r2SCAN meta-GGA run on ZnGaAlS4 (space group I-4), at 600 K finished: lattice thermal conductivity (a) = 5.5 W/(m K), lattice thermal conductivity (b) = 5.5 W/(m K), lattice thermal conductivity (c) = 7.0 W/(m K)
r2SCAN with HSE06 band edges run on orthorhombic tungsten trioxide (space group Pbcn), N_O, site 8d at 0.22 0.49 0.01, in the growth that favours it most finished: formation energy with Fermi level at valence band top (charge +1) = 1.74 eV, formation energy with Fermi level at valence band top (charge 0) = 3.56 eV, formation energy with Fermi level at valence band top (charge -1) = 5.02 eV
r2SCAN meta-GGA run on BaLaAu2 (space group Pmn21) finished: elastic constant (C11) = 71.1 GPa, elastic constant (C12) = 38.0 GPa, elastic constant (C13) = 41.6 GPa, elastic constant (C22) = 64.6 GPa, elastic constant (C23) = 36.2 GPa, elastic constant (C33) = 70.6 GPa
r2SCAN meta-GGA run on Na2V3SeS6 (space group Amm2) finished: nearest neighbours (V–S) = 2.37 Å, nearest neighbours (Se–S) = 2.49 Å, nearest neighbours (Na–Se) = 2.83 Å
r2SCAN+U run on gamma-nickel orthosilicate, at 600 K finished: median free path (heat carriers) = 48 nm, median speed (heat carriers) = 4.2 km/s, median lifetime (heat carriers) = 10 ps
r2SCAN meta-GGA run on Sm2Fe12P7 (space group P-6) finished: net moment without 4f moments = 0.00 μB per formula unit
HSE06 hybrid DFT run on Ba2HfO4 (space group I4/mmm) finished: calculated band gap = 4.85 eV
r2SCAN meta-GGA run on Sr2Fe3O3Se2 (space group Pbam), neutral V_O, site 4g at 0.23 0.08 0, O-rich finished: unrelaxed formation energy = 5.40 eV, change of net moment = 0.0 μB
r2SCAN+U run on tetragonal PbVO3 finished: mean phonon frequency (Pb) = 92 cm-1, mean phonon frequency (V) = 341 cm-1, mean phonon frequency (O) = 397 cm-1
r2SCAN+rVV10 shifted to the HSE06 gap run on C2H10N2Nd2O16S4 (space group P-1) finished: refractive index at long wavelengths = 1.65, electronic permittivity = 2.72, refractive index at 589 nm = 1.66, birefringence at long wavelengths = 0.044, birefringence at 589 nm = 0.046, Abbe number = 74
r2SCAN meta-GGA run on niobium monoselenide (space group P-6m2) finished: calculated band gap = 0.00 eV
r2SCAN meta-GGA run on CrPd3 (space group I4/mmm) finished: electrons per atom (filled shells, Cr 3d) = 4.8, band centre from the Fermi level (filled shells, Cr 3d) = -1.83 eV, electrons per atom (filled shells, Pd 4d) = 9.3, band centre from the Fermi level (filled shells, Pd 4d) = -2.80 eV
r2SCAN meta-GGA run on Sc3Ni11Ge4 (space group P63/mmc) finished: states at the Fermi level = 0.78 per eV per atom
r2SCAN meta-GGA run on ZnBe2Se3 (space group Cc) finished: volume = 18.9 Å³/atom
r2SCAN meta-GGA run on CaZn2AlSi (space group Imm2) finished: plasma energy = 4.8 eV, root mean square Fermi speed = 0.88 ×10⁶ m/s, states of both spins at Fermi level = 0.21 per eV per atom, electron phonon coupling lambda = 0.27, transport electron phonon coupling = 0.26, phonon energy below which half of the transport coupling lies = 19 meV
DFT (PBEsol) run on MgCdBe4Te6 (space group P3m1) finished: formation energy = -0.36 eV/atom
r2SCAN+rVV10 shifted to the HSE06 gap run on NaOsOCl4 (space group C2/m) finished: refractive index at 589 nm (nearly perpendicular to the bc plane) = 2.21, refractive index at 589 nm (at 3° from c) = 2.70, refractive index at 589 nm (along b) = 6.11
HSE06 hybrid DFT run on PbCrNbO6 (space group P-31c) finished: calculated least direct gap = 2.10 eV, calculated band gap with spin-orbit coupling = 2.01 eV
r2SCAN meta-GGA run on Ti2IrZn (space group Cmcm) finished: states at Fermi level with spin-orbit coupling = 0.83 per eV per atom, cohesive energy with spin-orbit coupling = 4.88 eV/atom
r2SCAN meta-GGA run on CoPaO4 (space group I41/amd) finished: density = 7.37 g/cm³, cohesive energy = 6.43 eV/atom
r2SCAN meta-GGA run on Sr2Pt3Al4Si (space group P-4m2) finished: formation energy = -0.88 eV/atom
r2SCAN+rVV10 run on Rb3PtP2 (space group C2/c) finished: mean Bader charge (Rb) = 0.74 e, mean Bader charge (Pt) = -0.87 e, mean Bader charge (P) = -0.68 e
r2SCAN+rVV10 run on Pb5Cu2Cl12 (space group C2/m) finished: volume = 27.1 Å³/atom
r2SCAN+U and PBEsol+U run on spiroffite-type Co2Te3O8 finished: electronic permittivity = 4.69, ionic permittivity = 11.1, refractive index = 2.17, birefringence = 0.237, reflectance below the gap = 0.136, electronic polarisability = 25.2 Å³ per formula unit